Calculated properties

InGaS3 [R32] by PBE+D3 => unit cell volume (hexagonal axes) 610.3 Å³, number of atoms in the cell 30
MnO(OH) [No. 1] by r2SCAN+U+rVV10 => unit cell volume (Z = 4) 147.4 Å³
In2Ga2PSb2As [P1] by PET-MAD-S 1.6+D3(BJ) (machine-learned potential) => unit cell volume 217.7 Å³, number of formula units Z 1, volume per atom 27.22 Å³
La2Zn2GeSn [No. 187] by WC => unit cell volume 144.3 Å³, number of formula units Z 1, volume per atom 24.04 Å³
Sr2Au2ZnSi5 [No. 38] by vdW-DF => unit cell volume 429.9 Å³, number of atoms in the cell 20
Mg6Ga2N [No. 225] by HSEsol+SOC => unit cell volume (Z = 4) 627.0 Å³, volume per atom 17.42 Å³
Na2TiSe3 [No. 12] by r2SCAN+rVV10 => unit cell volume 527.5 Å³, number of formula units Z 4
pyrite-type MgTe2 by hybrid DFT (HSE06) => unit cell volume (Z = 4) 351.4 Å³
LaCoPoO6 [No. 149] by DFT (r2SCAN) => unit cell volume 122.5 Å³, number of formula units Z 1, volume per atom 13.62 Å³
Ti3RuPd4 [No. 123] by DFT (PBEsol) => unit cell volume (Z = 1) 117.7 Å³, volume per atom 14.72 Å³
ordered Mg0.25Zn0.75O [No. 221] by rigid-ion Morse (force field) => unit cell volume 73.36 Å³, number of atoms in the cell 8
YTi5Al4 [No. 123] by DFT (r2SCAN) => unit cell volume 174.7 Å³, number of atoms in the cell 10
MgHfCuZn [No. 216] by DFT (r2SCAN) => unit cell volume (Z = 4) 260.8 Å³, volume per atom 16.30 Å³
CsAg5Te3 [P42/mnm] by vdW-DF-cx => unit cell volume (Z = 4) 947.9 Å³
Hf2Ir3Ni4 [C2/m] by DFT (PBEsol) => unit cell volume 256.6 Å³, number of formula units Z 2, volume per atom 14.26 Å³
Gd2Hf2O7 [Fd-3m] by DFT (r2SCAN) => unit cell volume (88 atoms) 1169 Å³
MgV2O6 [No. 162] by hybrid DFT (HSE06) => unit cell volume 90.82 Å³, number of atoms in the cell 9
S [Pm-3m] by PBE+D4 => unit cell volume 16.48 Å³, number of atoms in the cell 1
Hf4AlP [No. 97] by DFT (r2SCAN) => unit cell volume (12 atoms) 225.1 Å³
Co2HfSi2 [No. 139] by rev-vdW-DF2 => unit cell volume (Z = 2) 132.1 Å³
L10 ZnPt by PET-OMat-S (machine-learned potential) => unit cell volume 29.24 Å³, number of formula units Z 1
NiCu5 [P-3m1] by MACE-MPA-0 (machine-learned potential) => unit cell volume (Z = 1) 70.86 Å³, volume per atom 11.81 Å³
Sm2Cu2In [No. 127] by DFT (r2SCAN) => unit cell volume 220.1 Å³, number of formula units Z 2
CaScGe2 [No. 38] by MACE-MPA-0 (machine-learned potential) => unit cell volume 174.7 Å³, number of atoms in the cell 8
NiPt3 [No. 2] by DFT (r2SCAN) => unit cell volume (24 atoms) 346.8 Å³
Hf4PbC2As [No. 187] by PET-OMat-S (machine-learned potential) => unit cell volume 136.4 Å³, number of atoms in the cell 8
SnSi7C8 [P3m1] by DFT (LDA) => unit cell volume 173.6 Å³, number of formula units Z 1, volume per atom 10.85 Å³
Co3Sn2Sb [No. 123] by DFT (PBEsol) => unit cell volume (Z = 1) 90.65 Å³
Ba2La3Sn4 [P21/c] by DFT (r2SCAN) => unit cell volume 657.4 Å³, number of atoms in the cell 18
bixbyite In2O3 by SevenNet-l3i5+D3(BJ) (machine-learned potential) => unit cell volume (Z = 16) 1073 Å³
α-Li3Fe2(PO4)3 by r2SCAN+U => unit cell volume (80 atoms) 888.8 Å³
Y3BPI [No. 156] by DFT (r2SCAN) => unit cell volume (Z = 1) 147.2 Å³, volume per atom 24.54 Å³